Computed values

* monoclinic In2CdCu2Se3S2 (Cm): vdW-DF2 volume of the unit cell 540.9 Å³, number of formula units Z 2, volume per atom 27.05 Å³
* tetragonal ScAgSiSe4 (I-4): GGA-PBEsol volume of the unit cell (Z = 2) 347.1 Å³
* InRh2NiC (P4/mmm): MACE-MPA-0 (machine-learned potential) volume of the unit cell (5 atoms) 65.03 Å³
* monoclinic Cu3NiLa3 (C2/m): PET-OMat-S (machine-learned potential) volume of the unit cell 639.3 Å³, number of formula units Z 4
* monoclinic VNaF3 (Cc): r2SCAN+U volume of the unit cell 531.6 Å³, number of atoms in the cell 40
* monoclinic PtNbTe4 (P2/m): PBE+D3(BJ) volume of the unit cell 154.6 Å³, number of formula units Z 1
* monoclinic BAl2InSb2As2 (P2): PET-OMat-S (machine-learned potential) volume of the unit cell (Z = 1) 201.6 Å³, volume per atom 25.20 Å³
* orthorhombic Bi6Ca5O8Br12 (Immm): r²SCAN volume of the unit cell (Z = 2) 1482 Å³
* C15 Ni2Ca: PET-OMat-S (machine-learned potential) volume of the unit cell (Z = 8) 368.8 Å³, volume per atom 15.37 Å³
* orthorhombic Ga2Co (Fddd): GGA-PBEsol volume of the unit cell (48 atoms) 658.1 Å³
* rhombohedral AlGaO3 (R3m): r²SCAN volume of the unit cell (hexagonal axes) 142.5 Å³, number of atoms in the cell 15
* tetragonal Nb2Ti2Te (P4/nmm): r2SCAN+rVV10 volume of the unit cell (Z = 2) 198.1 Å³